SrHfO2F2 (R3m) was studied in WC, where its unit-cell volume (hexagonal axes) equals 235.3 Å³ and its number of formula units Z equals 3. orthorhombic Y2PtP (Amm2, no. 38) was studied in DFT-r2SCAN, where its unit-cell volume equals 173.2 Å³ and its number of formula units Z equals 2. WPt3CuAg (I4/mmm) was studied in revTPSS, where its unit-cell volume (24 atoms) equals 355.0 Å³ and its volume per atom equals 14.79 Å³. Within DFT-r2SCAN, orthorhombic YPd2Si (Pnma, no. 62) is found to have a unit-cell volume (16 atoms) of 280.3 Å³. tetragonal V4Ni3P8 (P-4m2, no. 115) was studied in DFT-PBE, where its unit-cell volume (Z = 1) equals 192.2 Å³. BaCo2Ge2 (I4/mmm) was studied in DFT-HSE06, where its unit-cell volume (Z = 2) equals 193.1 Å³ and its volume per atom equals 19.31 Å³. monoclinic Fe3Ni3Se8 (C2/m, no. 12) was studied in MACE-MPA-0 (machine-learned potential), where its unit-cell volume (28 atoms) equals 470.3 Å³. orthorhombic YSeCl (Pmmn, no. 59) was studied in HSE06+D3, where its unit-cell volume equals 175.2 Å³ and its number of formula units Z equals 2. Within DFT-r2SCAN, ZnBeBr4 (I-4) is found to have a unit-cell volume of 335.5 Å³, a number of atoms in the cell of 12 and a volume per atom of 27.96 Å³. rhombohedral MgCN2 (R-3m, no. 166) was studied in DFT-r2SCAN, where its unit-cell volume (hexagonal axes) equals 129.6 Å³, its number of atoms in the cell equals 12 and its volume per atom equals 10.80 Å³. Within TPSS, tetragonal ScAl2Si (I-4m2, no. 119) is found to have a unit-cell volume of 130.4 Å³ and a number of atoms in the cell of 8. Within PET-MAD-S 1.6 (machine-learned potential), orthorhombic K2GeAs2 (Ibam, no. 72) is found to have a unit-cell volume of 619.8 Å³, a number of formula units Z of 4 and a volume per atom of 30.99 Å³. tetragonal TiTaF7 (I4mm, no. 107) was studied in r2SCAN+U+rVV10, where its unit-cell volume equals 246.4 Å³, its number of formula units Z equals 2 and its volume per atom equals 13.69 Å³. Within DFT-r2SCAN, LiInGeS4 (I-4) is found to have a unit-cell volume (Z = 2) of 334.5 Å³ and a volume per atom of 23.89 Å³. alpha-Ga2O3 (R-3c, no. 167) was studied in DFT (LDA), where its unit-cell volume (hexagonal axes) equals 284.1 Å³ and its number of atoms in the cell equals 30. Within rev-vdW-DF2, Po6Bi2As4Se3 (C2/m) is found to have a unit-cell volume of 914.0 Å³ and a number of atoms in the cell of 30. Within DFT-PBE, tetragonal Ti2Pt2SiGe (P-4m2, no. 115) is found to have a unit-cell volume of 105.2 Å³ and a number of formula units Z of 1. Within DFT-r2SCAN, LuNi2Si2 (I4/mmm) is found to have a unit-cell volume of 142.5 Å³ and a number of formula units Z of 2. monoclinic Sm2Ta2O7Cl2 (C2/m, no. 12) was studied in DFT-r2SCAN, where its unit-cell volume equals 375.4 Å³ and its number of atoms in the cell equals 26. Within DFT-PBEsol, trigonal BiAgSeS (P3m1, no. 156) is found to have a unit-cell volume (Z = 3) of 302.3 Å³. monoclinic RuNiGe2 (P2_1, no. 4) was studied in PET-MAD-S 1.6 (machine-learned potential), where its unit-cell volume (Z = 2) equals 107.1 Å³. Within r2SCAN+rVV10, tetragonal Hf2TiSiO8 (I-4, no. 82) is found to have a unit-cell volume (24 atoms) of 242.6 Å³ and a volume per atom of 10.11 Å³. rhombohedral CaHfO3 (R-3, no. 148) was studied in DFT-PBEsol, where its unit-cell volume (hexagonal axes) equals 398.4 Å³ and its number of formula units Z equals 6. Within DFT-r2SCAN, trigonal TlPbGaH6 (P3m1, no. 156) is found to have a unit-cell volume (Z = 1) of 126.4 Å³. Within DFT-PBEsol, orthorhombic ordered GaSe0.5S0.5 (Pmn2_1, no. 31) (remark: doubtful: two programs disagree under PBEsol) is found to have a unit-cell volume of 189.5 Å³ and a number of atoms in the cell of 8. Within r2SCAN+rVV10, hexagonal BaHg3Bi2 (P6/mmm, no. 191) is found to have a unit-cell volume of 184.3 Å³, a number of formula units Z of 1 and a volume per atom of 30.72 Å³. CsRu2AsP (Cmcm) was studied in BEEF-vdW, where its unit-cell volume equals 491.5 Å³ and its number of atoms in the cell equals 20. Within PET-MAD-S 1.6+D3(BJ) (machine-learned potential), trigonal Ga12Te9SeS2 (P31m, no. 157) is found to have a unit-cell volume (Z = 1) of 677.6 Å³. orthorhombic Nb11Ni (Immm, no. 71) was studied in r2SCAN+rVV10, where its unit-cell volume (Z = 2) equals 413.7 Å³ and its volume per atom equals 17.24 Å³. BaAgIn2 (R3m) was studied in WC, where its unit-cell volume (hexagonal axes) equals 357.7 Å³ and its number of atoms in the cell equals 12. monoclinic Mg2ScSbN4 (C2/c, no. 15) was studied in r2SCAN+rVV10, where its unit-cell volume equals 690.6 Å³ and its number of atoms in the cell equals 64. tetragonal Ga2Te5 (I4/m, no. 87) was studied in DFT-PBE, where its unit-cell volume (Z = 2) equals 469.2 Å³.